Calculated properties

LiMnVF6 (P4_2nm) | hybrid DFT (HSE06) | computed E_gap 3.59 eV
m-hafnium(IV) oxide, (Sc_{Hf} + S_{O}) complex | DFT (r2SCAN) (remark: the host may rearrange around S_O–Sc_Hf(+7); S_O–Sc_Hf(+7) may not be converged; S_O–Sc_Hf(+5) may not be converged; a level of S_O–Sc_Hf may be missing) | (7+/5+) transition level above the valence band -0.21 eV
Fr2PbS3 (C2/m) | r2SCAN+rVV10 | computed smallest direct gap 1.80 eV | computed Eg (with SOC) 1.78 eV | computed lowest direct energy gap with spin–orbit effects 1.78 eV
MgNiRuIn (F-43m) | DFT (r2SCAN) | imaginary part of the dielectric constant due to interband transitions at 3 eV 8.5 | imaginary part of the dielectric constant due to interband transitions at 5 eV 6.7
CrZn3Se4 (P-43m), antiferromagnetic order between adjacent (001) planes | DFT (r2SCAN) | magnetization M 0.00 μB per atom
film of ruthenium aluminide (110) on sodium chloride (100), fit 2 | r2SCAN+rVV10 (remark: this method failed a lab check: work of separation) | ideal work of separation (W_sep) 0.440 J m-2
MnZrO4 (P2/c) | DFT (r2SCAN) | largest atom-resolved magnetic moment 2.40 μ_B | saturation magnetization 0.00 T | magnetic energy difference ΔE = E_other − EFM (lowest-energy other order) -38 meV per magnetic atom
filled skutterudite PrFe4P12 | r2SCANh | heat of formation -0.45 eV/atom
ordered Sn0.5Ge0.5 (Pmma) | DFT (r2SCAN) | rigidity modulus 33 GPa | Young's modulus (Y) 83 GPa
a-Al0.69Zr0.16Ti0.1Hf0.05O1.655 | r2SCAN+rVV10 (remark: a learned potential made the glass; this method failed its lab check; its conductivities tend to be low) | thermal conductivity (Allen-Feldman, 600 K) 1.50 W m-1 K-1
K2RuO3 (P63/m) | DFT (r2SCAN) | distance to the convex hull 21 meV per atom | cohesive energy Ec 4.17 eV/atom | density ρ 2.97 g cm⁻³
Ba3InAlSn2 (Imm2) | DFT (r2SCAN) | real permittivity ε′ at 633 nm 8.8 | ε″(633 nm) 15
LaSe2 (lanthanum diselenide) (P2_1/c), (10-1) surface, La termination above Se | r2SCAN+rVV10 | direction-averaged surface stress (tensile positive) 0.3 N/m
CoMnO3 (C2/m) | r2SCAN+U shifted to the HSE06 gap | computed optical absorption onset relative to Eg 0.18 eV | lowest photon energy with direct absorption coefficient α_dir ≥ 10 μm⁻¹ 2.50 eV | α_direct at λ = 589 nm 1.9 per μm | ideal solar conversion efficiency of a 0.5 micron thick PV cell without phonon-assisted absorption 18.9 %
Nb3Al2C (P4132) | DFT (r2SCAN) | average linear thermal expansion coefficient at 1000 K 7.5 ppm/°C | average linear thermal expansion coefficient at 1300 K 7.6 ppm/°C
InGeTe3 (R-3), electrons | HSE06 + SOC | S (300 K, doping 1e+18 cm⁻³) -420 uV/K | S (300 K, doping 1e+19 cm⁻³) -263 uV/K | S (300 K, doping 1e+20 cm⁻³) -133 uV/K | S (300 K, doping 1e+21 cm⁻³) -33 uV/K
Ca2MnGeO6 (P2_1/c), at T = 600 K | r2SCAN+U | phonon thermal conductivity 4.1 W m-1 K-1 | monoisotopic lattice thermal conductivity 4.1 W m-1 K-1 | lattice contribution to the thermal conductivity with 100 nm grains 3.5 W m-1 K-1 | phonon thermal diffusivity Dph 1.1 mm²/s | volumetric specific heat at constant volume 3.71 MJ/(m³ K) | Cv-weighted anharmonic phonon linewidth as % of frequency 4.6
LaRh3 (R-3m) | DFT (r2SCAN) | SC gap 0.99 meV | relative width of the superconducting gap distribution 61 % | λL 77 nm | coherence length ξ 31 nm | electronic specific heat coefficient γ including electron-phonon enhancement 20 mJ/(K² mol of formula units) | total density of states at EF (spin up + spin down) 0.99 per eV per atom
MnTaWO6 (P4_2nm) | hybrid DFT (HSE06) | computed smallest direct gap 1.74 eV
TiHfCN (Pmm2) | DFT (PBEsol) | volume 11.2 Å3/atom
PbInSeI (R3m) | r2SCAN+rVV10 | conduction-band effective mass parallel to the ab plane 0.36 m_e | electron mass parallel to the c-axis 0.61 m_e
VPdB (Cmcm) | DFT (r2SCAN) | 3d-projected electron count per V site in the occupied bands 3.8 | normalized first moment of the occupied V 3d projected density of states about EF -2.64 eV | 4d-projected electron count per Pd site in the occupied bands 9.2 | normalized first moment of the occupied Pd 4d projected density of states about EF -3.33 eV | 2p-projected electron count per B site in the occupied bands 2.6 | normalized first moment of the occupied B 2p projected density of states about EF -5.09 eV
ordered Pb3Ge1.5Si2.5 (R3m) | mBEEF | average DOS within approximately ±0.4 eV of the Fermi level 0.199 states/eV per atom
Tl2Te3 (dithallium tritelluride) (C2/m) | DFT (PBEsol) | computed ε(lowest unoccupied) − ε(highest occupied) 0.000 eV
TiNi3Zn2 (P-3m1), point defect Co_{Ni} (next to 1 Ti and 7 Zn), doped with 4.17% cobalt | DFT (LDA) | average DOS within approximately ±0.4 eV of the Fermi level 0.702 states/eV per atom
a-Ga0.46Zn0.38Ge0.16O1.39 | r2SCAN with HSE06's shift (remark: a learned potential made the glass) | n at 633 nm 1.903
Na3N (trisodium nitride) (Pm-3m) | MACE-MPA-0 (machine-learned potential) | minimum optical phonon frequency ω_min at the Γ point (imaginary modes negative) 100.7 cm^-1
SrTa2V2O11 (Cm) | GW (G₀W₀@r2SCAN) | computed E_gap 4.76 eV
NaS3 (disodium hexasulfide) (P2_1/c) | DFT (r2SCAN) | electron effective mass 0.75 m_e
Nb6NiPt (Pm-3) | MS1 | average DOS within approximately ±0.2 eV of the Fermi level 1.085 states/eV per atom
Ta2MoC3 (I4/mmm) | DFT (r2SCAN) | magnetization M 0.00 μB per atom
CaLaAgSi3 (Fmmm) | DFT (r2SCAN) | real permittivity ε′ at 633 nm 10 | ε″(633 nm) 12